Calculated properties

With r²SCAN, we obtain for Ag₃N₃O₆SC in P-1 a C45 of -1.1 GPa, a C46 of 0.9 GPa and a C56 of 1.2 GPa.
Calculations on NdKP₄O₁₂ in P2₁ with r²SCAN yield a C46 of -3.2 GPa.
With r²SCAN, we obtain for CdAg₄Si₂S₇ in Cc a C44 of 14.0 GPa, a C55 of 18.8 GPa, a C66 of 13.4 GPa, a C15 of 5.3 GPa, a C25 of -2.5 GPa and a C35 of 7.0 GPa.
Calculations on NpBr3 in Cmcm with r2SCAN+rVV10 yield a C44 of 8.5 GPa, a C55 of 25.9 GPa and a C66 of 12.9 GPa.
With r²SCAN, we obtain for TaTi₂Sc₃N₆ in C2/m a C44 of 197 GPa, a C55 of 196 GPa, a C66 of 186 GPa, a C15 of -20.3 GPa, a C25 of 20.1 GPa and a C35 of 0.0 GPa.
Calculations on cotunnite-type BaCl₂ with r2SCAN+rVV10 yield a C44 of 10.8 GPa, a C55 of 15.7 GPa and a C66 of 20.6 GPa.
Calculations on Ti4Ga3Al in Pmmm with r²SCAN yield a C44 of 120 GPa, a C55 of 74.8 GPa and a C66 of 120 GPa.
With r2SCAN+rVV10, we obtain for RhS₂O₆F₂ in P-1 a C45 of 2.2 GPa, a C46 of -1.2 GPa and a C56 of 7.5 GPa.
Calculations on ZnRh₂LaSi in P4/nmm with r²SCAN yield a C11 of 205 GPa, a C12 of 98.0 GPa, a C13 of 108 GPa, a C33 of 183 GPa, a C44 of 52.1 GPa and a C66 of 67.4 GPa.
With r²SCAN, we obtain for Ga₂ZnMg in Pnma a C11 of 109 GPa, a C12 of 48.6 GPa, a C13 of 34.6 GPa, a C22 of 114 GPa, a C23 of 38.7 GPa and a C33 of 131 GPa.
With r²SCAN, we obtain for RuMoNb₂ in P4/mmm a C11 of 428 GPa, a C12 of 151 GPa, a C13 of 138 GPa, a C33 of 438 GPa, a C44 of 79.7 GPa and a C66 of 75.8 GPa.
With r2SCAN+rVV10, we obtain for C14H10Cl4Fe2N8 in P21/c a C44 of 6.9 GPa, a C55 of 9.0 GPa, a C66 of 6.4 GPa, a C15 of 10.0 GPa, a C25 of -1.7 GPa and a C35 of -0.5 GPa.
Calculations on CsNpS₂O₈ in P2₁/c with r²SCAN yield a C44 of 16.6 GPa, a C55 of 22.4 GPa, a C66 of 16.9 GPa, a C15 of 5.4 GPa, a C25 of -0.4 GPa and a C35 of 0.6 GPa.
Calculations on Li2Rh3B2 in Pbam with r²SCAN yield a C44 of 91.3 GPa, a C55 of 93.0 GPa and a C66 of 94.0 GPa.
With r²SCAN, we obtain for Os₅Sc₂B₄ in Pbam a C44 of 170 GPa, a C55 of 176 GPa and a C66 of 136 GPa.
Calculations on Zn₃NiY₄ in P4/mmm with r²SCAN yield a C11 of 113 GPa, a C12 of 48.0 GPa, a C13 of 51.2 GPa, a C33 of 103 GPa, a C44 of 38.3 GPa and a C66 of 43.9 GPa.
With r²SCAN, we obtain for Mg2Ni2Ge in Immm a C11 of 217 GPa, a C12 of 84.7 GPa, a C13 of 59.4 GPa, a C22 of 215 GPa, a C23 of 37.6 GPa and a C33 of 131 GPa.
Calculations on Y₂Si in Cmcm with r²SCAN yield a C44 of 19.1 GPa, a C55 of 60.5 GPa and a C66 of 71.6 GPa.
Calculations on Al₂GaPdRh₂Hf₃ in Amm2 with r²SCAN yield a C11 of 168 GPa, a C12 of 150 GPa, a C13 of 145 GPa, a C22 of 249 GPa, a C23 of 118 GPa and a C33 of 252 GPa.
With r²SCAN, we obtain for Sc₆C₂NS₃ in C2/m a C11 of 274 GPa, a C12 of 75.2 GPa, a C13 of 69.6 GPa, a C22 of 275 GPa, a C23 of 70.0 GPa and a C33 of 266 GPa.
Calculations on YLa₅N₅ in C2/m with r²SCAN yield a C44 of 62.6 GPa, a C55 of 66.8 GPa, a C66 of 63.5 GPa, a C15 of -2.8 GPa, a C25 of 0.9 GPa and a C35 of 0.2 GPa.
Calculations on AlFe₁₄Si in P4/mmm with r²SCAN yield a C11 of 213 GPa, a C12 of 160 GPa, a C13 of 141 GPa, a C33 of 226 GPa, a C44 of 105 GPa and a C66 of 118 GPa.
Calculations on GaCuCl₄ in Pna2₁ with r²SCAN yield a C11 of 20.1 GPa, a C12 of 7.4 GPa, a C13 of 3.7 GPa, a C22 of 11.0 GPa, a C23 of 3.7 GPa and a C33 of 28.0 GPa.
With r2SCAN+rVV10, we obtain for InPSe₂S₂ in P1 a C11 of 41.3 GPa, a C12 of 8.5 GPa, a C13 of 23.3 GPa, a C22 of 40.3 GPa, a C23 of 23.9 GPa and a C33 of 36.5 GPa.
With r²SCAN, we obtain for SnZn₂Rh₄Mg in R-3m a C11 of 294 GPa, a C12 of 121 GPa, a C13 of 107 GPa, a C33 of 303 GPa, a C44 of 73.9 GPa and a C14 of -15.1 GPa.
With r²SCAN, we obtain for IrMg₂H₇ in R-3m a C11 of 118 GPa, a C12 of 33.2 GPa, a C13 of 27.1 GPa, a C33 of 53.0 GPa, a C44 of 15.0 GPa and a C14 of -3.3 GPa.
Calculations on C₃N₃Cl₃ in C2/c with r2SCAN+rVV10 yield a C44 of 1.7 GPa, a C55 of 3.4 GPa, a C66 of 15.1 GPa, a C15 of 1.3 GPa, a C25 of -0.8 GPa and a C35 of 0.5 GPa.
With r²SCAN, we obtain for TiZrN in Pmmn a C11 of 326 GPa, a C12 of 102 GPa, a C13 of 71.2 GPa, a C22 of 385 GPa, a C23 of 120 GPa and a C33 of 215 GPa.
Calculations on CuTe₂Cl in P2₁/c with r2SCAN+rVV10 yield a C11 of 63.0 GPa, a C12 of 21.5 GPa, a C13 of 12.9 GPa, a C22 of 27.0 GPa, a C23 of 14.0 GPa and a C33 of 30.8 GPa.
With r2SCAN+rVV10, we obtain for C₆H₁₄O₂S₂ in P-1 a C45 of -0.4 GPa, a C46 of 1.5 GPa and a C56 of -2.0 GPa.
Calculations on CrLaGeO₅ in Pbam with r2SCAN+U yield a C11 of 245 GPa, a C12 of 116 GPa, a C13 of 140 GPa, a C22 of 354 GPa, a C23 of 116 GPa and a C33 of 295 GPa.
Calculations on CoLa₃Si₃ in C2/m with r²SCAN yield a C46 of 6.0 GPa.